Simulation summary

Ba2BiO6V (space group Cmc2_1) / r2SCAN / NLO coefficient d_powder: 1.30 pm/V / largest nonlinear optical coefficient d with fundamental and second harmonic polarised in the same direction: 2.09 pm/V / Miller coefficient: 0.073 pm/V
Fe2SeS3 (space group Pm) / r2SCAN / NLO coefficient d_powder: 20.5 pm/V / largest nonlinear optical coefficient d with fundamental and second harmonic polarised in the same direction: 37.5 pm/V / Miller coefficient: 0.006 pm/V
AlMnSi (space group I4mm) / r2SCAN / NLO coefficient d_powder: 31.2 pm/V / largest nonlinear optical coefficient d with fundamental and second harmonic polarised in the same direction: 76.6 pm/V / Miller coefficient: 0.005 pm/V
AsCoS (space group Pca2_1) / r2SCAN / NLO coefficient d_powder: 29.5 pm/V / largest nonlinear optical coefficient d with fundamental and second harmonic polarised in the same direction: 55.9 pm/V / Miller coefficient: 0.005 pm/V
P2PtSi3 (space group P1) / r2SCAN / NLO coefficient d_powder: 59.9 pm/V / largest nonlinear optical coefficient d with fundamental and second harmonic polarised in the same direction: 130 pm/V / Miller coefficient: 0.017 pm/V
Ba2Ge5O18Si3 (space group P-6) / r2SCAN / NLO coefficient d_powder: 0.15 pm/V / largest nonlinear optical coefficient d with fundamental and second harmonic polarised in the same direction: 0.22 pm/V / Miller coefficient: 0.021 pm/V
AlSe6Y3 (space group Cmc2_1) / r2SCAN / NLO coefficient d_powder: 7.73 pm/V / largest nonlinear optical coefficient d with fundamental and second harmonic polarised in the same direction: 11.6 pm/V / Miller coefficient: 0.043 pm/V
K2O6S2 (space group P321) / r2SCAN / NLO coefficient d_powder: 0.05 pm/V / largest nonlinear optical coefficient d with fundamental and second harmonic polarised in the same direction: 0.07 pm/V / Miller coefficient: 0.028 pm/V
SrCaAl2Si2N6 (space group P1) / r2SCAN / NLO coefficient d_powder: 1.81 pm/V / largest nonlinear optical coefficient d with fundamental and second harmonic polarised in the same direction: 3.54 pm/V / Miller coefficient: 0.043 pm/V
Ca4N12P6S (space group I-43m) / r2SCAN / NLO coefficient d_powder: 1.21 pm/V / largest nonlinear optical coefficient d with fundamental and second harmonic polarised in the same direction: 1.65 pm/V / RI: 1.943 / Miller coefficient: 0.056 pm/V
AlHSiSr (space group P3m1) / r2SCAN / NLO coefficient d_powder: 125 pm/V / largest nonlinear optical coefficient d with fundamental and second harmonic polarised in the same direction: 245 pm/V / Miller coefficient: 0.115 pm/V
AgGaO2 (space group Pna21) / r2SCAN / NLO coefficient d_powder: 47.6 pm/V / largest nonlinear optical coefficient d with fundamental and second harmonic polarised in the same direction: 116 pm/V / Miller coefficient: 0.887 pm/V
Mg2P2Zn (space group P3m1) / r2SCAN / NLO coefficient d_powder: 12.8 pm/V / largest nonlinear optical coefficient d with fundamental and second harmonic polarised in the same direction: 24.5 pm/V / Miller coefficient: 0.022 pm/V
O7TaY3 (space group C222_1) / r2SCAN / NLO coefficient d_powder: 0.13 pm/V / largest nonlinear optical coefficient d with fundamental and second harmonic polarised in the same direction: 0.18 pm/V / Miller coefficient: 0.004 pm/V
Ba2Sr3CaMg2Si4O16 (space group P3m1) / r2SCAN / NLO coefficient d_powder: 0.08 pm/V / largest nonlinear optical coefficient d with fundamental and second harmonic polarised in the same direction: 0.11 pm/V / Miller coefficient: 0.008 pm/V
zinc-blende MgTe / r2SCAN / NLO coefficient d_powder: 8.80 pm/V / largest nonlinear optical coefficient d with fundamental and second harmonic polarised in the same direction: 12.0 pm/V / RI: 2.227 / Miller coefficient: 0.142 pm/V
KCa2(HPO4)(H2PO4)3·2H2O (space group P1) / r2SCAN / NLO coefficient d_powder: 0.18 pm/V / largest nonlinear optical coefficient d with fundamental and second harmonic polarised in the same direction: 0.38 pm/V / Miller coefficient: 0.068 pm/V
Pb5Zr2Ti3O15 (space group Pmm2) / r2SCAN / NLO coefficient d_powder: 13.2 pm/V / largest nonlinear optical coefficient d with fundamental and second harmonic polarised in the same direction: 16.2 pm/V / Miller coefficient: 0.119 pm/V
half-Heusler NbIrGe (space group F-43m) / r2SCAN / NLO coefficient d_powder: 70.4 pm/V / largest nonlinear optical coefficient d with fundamental and second harmonic polarised in the same direction: 96.1 pm/V / RI: 4.351 / Miller coefficient: 0.012 pm/V
Ba3MoO8Ti (space group R3m) / r2SCAN / NLO coefficient d_powder: 1.82 pm/V / largest nonlinear optical coefficient d with fundamental and second harmonic polarised in the same direction: 2.10 pm/V / Miller coefficient: 0.098 pm/V
Zn2SeS (space group R3m) / r2SCAN / NLO coefficient d_powder: 12.8 pm/V / largest nonlinear optical coefficient d with fundamental and second harmonic polarised in the same direction: 18.3 pm/V / Miller coefficient: 0.108 pm/V
LiNbO3-type ZnSnO3 (space group R3c) / r2SCAN / NLO coefficient d_powder: 1.54 pm/V / largest nonlinear optical coefficient d with fundamental and second harmonic polarised in the same direction: 2.12 pm/V / Miller coefficient: 0.042 pm/V
Bi2CrO6 (space group Aea2) / r2SCAN / NLO coefficient d_powder: 6.56 pm/V / largest nonlinear optical coefficient d with fundamental and second harmonic polarised in the same direction: 10.7 pm/V / Miller coefficient: 0.042 pm/V
Ag2BaGeS2Se2 (space group C2) / r2SCAN / NLO coefficient d_powder: 11.7 pm/V / largest nonlinear optical coefficient d with fundamental and second harmonic polarised in the same direction: 16.4 pm/V / Miller coefficient: 0.068 pm/V
half-Heusler TbNiSb (space group F-43m) / r2SCAN / NLO coefficient d_powder: 175 pm/V / largest nonlinear optical coefficient d with fundamental and second harmonic polarised in the same direction: 239 pm/V / RI: 4.116 / Miller coefficient: 0.043 pm/V
Cu2HgSiS4 (space group Pmn21) / r2SCAN / NLO coefficient d_powder: 16.9 pm/V / largest nonlinear optical coefficient d with fundamental and second harmonic polarised in the same direction: 30.0 pm/V / Miller coefficient: 0.048 pm/V
B2O6RbSb (space group Pmn2_1) / r2SCAN / NLO coefficient d_powder: 0.98 pm/V / largest nonlinear optical coefficient d with fundamental and second harmonic polarised in the same direction: 1.54 pm/V / Miller coefficient: 0.173 pm/V
HN2P (space group P2_12_12_1) / r2SCAN / NLO coefficient d_powder: 3.09 pm/V / largest nonlinear optical coefficient d with fundamental and second harmonic polarised in the same direction: 4.22 pm/V / Miller coefficient: 0.190 pm/V
Mg3InGaO6 (space group R3m) / r2SCAN / NLO coefficient d_powder: 0.30 pm/V / largest nonlinear optical coefficient d with fundamental and second harmonic polarised in the same direction: 0.67 pm/V / Miller coefficient: 0.024 pm/V
GeSi2Sn (space group I-42d) / r2SCAN / NLO coefficient d_powder: 15.5 pm/V / largest nonlinear optical coefficient d with fundamental and second harmonic polarised in the same direction: 21.1 pm/V / Miller coefficient: 0.007 pm/V
Mo3S4Se2 (space group P-6m2) / r2SCAN / NLO coefficient d_powder: 4.86 pm/V / largest nonlinear optical coefficient d with fundamental and second harmonic polarised in the same direction: 7.04 pm/V / Miller coefficient: 0.004 pm/V
Tl3TaS4 (space group I-43m) / r2SCAN / NLO coefficient d_powder: 6.99 pm/V / largest nonlinear optical coefficient d with fundamental and second harmonic polarised in the same direction: 9.55 pm/V / RI: 2.526 / Miller coefficient: 0.045 pm/V